With r2SCAN, we obtain for RbC2N3 (No. 14) a unit cell volume (72 atoms) of 1215 Å³.

Calculations on ReLi2F6 (No. 136) with r2SCAN yield a unit cell volume of 198.5 Å³ and a number of atoms in the cell of 18.

With r2SCAN+SOC, we obtain for Mg3RbCs2H9 (No. 166) a unit cell volume (hexagonal axes, Z = 3) of 725.6 Å³ and a volume per atom of 16.13 Å³.

With LDA, we obtain for Rh (No. 139) a unit cell volume of 27.28 Å³, a number of atoms in the cell of 2 and a volume per atom of 13.64 Å³.

With mBEEF, we obtain for CaSrPBr (No. 160) a unit cell volume (hexagonal axes) of 363.2 Å³ and a number of atoms in the cell of 12.

Calculations on Ba2AsN3 (No. 63) with r2SCAN yield a unit cell volume of 451.4 Å³ and a number of formula units Z of 4.

With r2SCAN, we obtain for Th3La2Ge5 (No. 166) a unit cell volume (hexagonal axes) of 874.5 Å³, a number of atoms in the cell of 30 and a volume per atom of 29.15 Å³.

With PET-MAD-S 1.6 (machine-learned potential), we obtain for Ti2CaSrO6 (No. 121) a unit cell volume of 230.7 Å³, a number of atoms in the cell of 20 and a volume per atom of 11.54 Å³.

With r2SCAN, we obtain for Cs3SeO4F (No. 140) a unit cell volume of 807.8 Å³ and a number of atoms in the cell of 36.

Calculations on ScInGaN3 (Imm2) with PET-MAD-S 1.6+D3(BJ) (machine-learned potential) yield a unit cell volume of 131.7 Å³ and a number of atoms in the cell of 12.

Calculations on GaIn3Ag4Ba2 (No. 115) with MACE-MPA-0 (machine-learned potential) yield a unit cell volume of 272.4 Å³, a number of formula units Z of 1 and a volume per atom of 27.24 Å³.

With RPBE, we obtain for Nb3HfN4 (No. 221) a unit cell volume of 90.86 Å³, a number of atoms in the cell of 8 and a volume per atom of 11.36 Å³.

Calculations on RbCs3I4 (No. 229) with rev-vdW-DF2 yield a unit cell volume (16 atoms) of 745.0 Å³.

With r2SCAN, we obtain for Fe3CrSi2 (No. 164) a unit cell volume (Z = 1) of 63.24 Å³.

Calculations on Mn2CuH4 (Fd-3m) with r2SCAN yield a unit cell volume (56 atoms) of 416.1 Å³.

Calculations on InTi2O5 (P2/m) with revTPSS yield a unit cell volume (32 atoms) of 426.6 Å³ and a volume per atom of 13.33 Å³.